Task: estimate the HSE06+D3(BJ) result for monoclinic C2H6Zn [P2_1/c] (at 2 GPa).
Answer: theoretical minimum direct energy gap 5.503 eV

Q: What does HISS give for Sn4SSe2Te [C2/m] (on the lattice of Pb4SSe2Te)?
A: The theoretical bandgap energy is 0.2 eV.

Q: What does DFT (r2SCAN) give for rhombohedral silver indium sulfide [R3m]?
A: The average net Bader charge per Ag atom is 0.44 e, the average net Bader charge per In atom is 1.44 e and the average net Bader charge per S atom is -0.94 e.

Q: What does DFT (r2SCAN) give for orthorhombic TiIr6Zn5 [Immm]?
A: The volume is 14 A^3/atom.

Q: What does DFT (r2SCAN) give for YZrRu2 [Fm-3m]?
A: The mean Bader atomic volume of yttrium is 13.4 Å³, the mean Bader atomic volume of zirconium is 14.0 Å³ and the mean Bader atomic volume of ruthenium is 22.9 Å³.

Task: estimate the DFT (r2SCAN) result for monoclinic Y6C2ON2 [C2/m].
Answer: real part of the dielectric function at 633 nm 5.1 and imaginary relative permittivity (2nk) at 633 nm 7.3

Task: estimate the r2SCAN+rVV10 with HSE06 band edges result for the TiO2 (100) (P4_2/mnm)/PbCl2 (100) (Pnma) interface, lattice match 2.
Answer: valence band lineup (film measured from the substrate) -0.279 eV and conduction band lineup (film measured from the substrate) -1.16 eV

Task: estimate the r2SCAN+rVV10 result for tetragonal magnesium telluride [P4_2/mnm].
Answer: density 3.63 g/cc and E_coh per atom 3.15 eV per atom
Measurements on MgTe (hexagonal, P63mc) find a density of 3.86 g/cm³. Measurements on MgTe (phase not stated) find a cohesive energy of 571 kJ/mol, or 2.96 eV per atom (heats of formation).

Q: What does DFT (r2SCAN) give for Ba2Bi2O7 [Imma]?
A: The incompressibility is 112 GPa.

Task: estimate the DFT (r2SCAN) result for orthorhombic HfRhGe2 [Pbam].
Answer: Ge 4p orbital occupancy per atom 2.8 and occupied Ge 4p band center relative to the Fermi level -4.05 eV

Task: estimate the DFT (r2SCAN) result for rhombohedral SrCoF6 [R-3].
Answer: E_f -2.8 eV per atom

Q: What does DFT (r2SCAN) give for Hf2Pd9Sn [P4/mmm]?
A: The incompressibility is 184 GPa.

Q: What does DFT (PBEsol) give for tetragonal calcium metatantalate [P4/mmm]?
A: The incompressibility is 212 GPa.

Task: estimate the r2SCAN+U result for tetragonal AgFeSiO4 [I-4].
Answer: E_f -1.9 eV per atom

Q: What does DFT (PBEsol) give for N at the S position (next to 1 Mg and 3 Zn) in orthorhombic MgZn2S3 [Pmn2_1] (1 in 12)?
A: The theoretical widest gap in the density of states around E_F is 2.186 eV and the theoretical E_LUMO − E_HOMO is 0.000 eV.

Task: estimate the DFT (r2SCAN) result for monoclinic Ba2ZnIn3 [Cm].
Answer: DOS at the Fermi level 0.43 per eV per atom

Q: What does hybrid DFT (HSE06) give for interstitial N in amorphous MgAl2O4 (mean over sites) (remark: this method failed its lab check; a learned potential made the glass)?
A: The effective correlation energy U for charge state 0 is 0.25 eV, the effective correlation energy U for charge state -1 is 0.91 eV and the effective correlation energy U for charge state -2 is -0.27 eV.

Task: estimate the r2SCAN+U result for rhombohedral Cs2Cu3ZrF12 [R-3m].
Answer: mean Bader atomic volume of cesium 37.9 Å³, mean Bader atomic volume of copper 9.0 Å³, mean Bader atomic volume of zirconium 9.8 Å³ and mean Bader atomic volume of fluorine 15.3 Å³

Q: What does DFT (PBEsol) give for CdPt4Zn3 [I4/mmm] (remark: without LO-TO splitting)?
A: The highest optical phonon frequency at Γ is 217 cm^-1.

Q: What does DFT (r2SCAN) give for monoclinic Mg3SnO5 [C2/m]?
A: The E_f is -2.5 eV per atom.

Q: What does r2SCAN+rVV10 give for monoclinic C16H9ClF3N3O2 [Pc]?
A: The electric field gradient (EFG) V_zz at chlorine nuclei is 34.8 ×10²¹ V/m², the asymmetry parameter of the electric field gradient at Cl is 0.14, the magnitude of the Cl quadrupole coupling constant is 68.7 MHz and the frequency of the uppermost Cl NQR line is 34.4 MHz.

Q: What does r2SCAN with HSE06 band edges give for a Mn2Ga5/6H-SiC (0001) stack (remark: this method failed its lab check)?
A: The n-type SBH is 0.97 eV and the p-type SBH is 1.94 eV.

Q: What does r2SCAN+rVV10 give for trigonal RbK5Bi2 [P3m1]?
A: The volume is 45 A^3/atom.

Task: estimate the DFT (r2SCAN) result for the (1 1 2) surface of D022 TaPt3.
Answer: WF 5.2 eV

Task: estimate the DFT (r2SCAN) result for monoclinic LaHfF7 [P2_1].
Answer: second-order elastic constant C44 17.9 GPa, second-order elastic constant C55 17.7 GPa, second-order elastic constant C66 62.0 GPa, second-order elastic constant C15 4.8 GPa, second-order elastic constant C25 8.0 GPa and second-order elastic constant C35 -6.9 GPa

Task: estimate the DFT (r2SCAN) result for orthorhombic BaRhAs2 [Cmcm].
Answer: electric field gradient (EFG) V_zz at barium nuclei 1.32 ×10²¹ V/m², asymmetry parameter of the electric field gradient at Ba 0.07, magnitude of the Ba quadrupole coupling constant 7.50 MHz, frequency of the uppermost Ba NQR line 3.76 MHz, electric field gradient (EFG) V_zz at rhodium nuclei 4.00 ×10²¹ V/m² and asymmetry parameter of the electric field gradient at Rh 0.68

Task: estimate the DFT (r2SCAN) result for hexagonal Zr2GaN [P6_3/mmc] (on the lattice of Ti2GaN).
Answer: mean distance to the closest neighbouring atom 2.277 angstrom and mean distance d_avg of the 3 nearest atoms from the Zr site 2.141 angstrom

Q: What does r2SCAN+D3(BJ)-ATM+SOC give for a 2D form of rhombohedral zirconium ditelluride [R-3m] (4 layers)?
A: The density of states N(E) averaged over approximately E_F ± 0.2 eV is 0.239 states/eV per atom.

Task: estimate the PET-OMat-S (machine-learned potential) result for tetragonal NiLi8 [I4/mmm].
Answer: volume 17 A^3/atom

Task: estimate the an optimally tuned hybrid result for 6H-silicon carbide.
Answer: theoretical bandgap energy 3.2 eV
Experiment gives SiC (P63mc) a band gap of 3.0 eV (6H, 300 K).

Task: estimate the DFT (r2SCAN) result for monoclinic YAg2ScSe4 [P2/m].
Answer: Sc–Se nearest-neighbor distance 2.75 angstrom, Y–Se nearest-neighbor distance 2.84 angstrom and Ag–Se nearest-neighbor distance 2.85 angstrom

Task: estimate the r2SCAN+rVV10 result for tetragonal AgMg2InTe4 [I-42m].
Answer: vib. free energy (50 K) 23 meV/atom, vib. free energy (100 K) 15 meV/atom, vib. free energy (200 K) -13 meV/atom, vib. free energy (298 K) -52 meV/atom, vib. free energy (600 K) -215 meV/atom and vib. free energy (1000 K) -491 meV/atom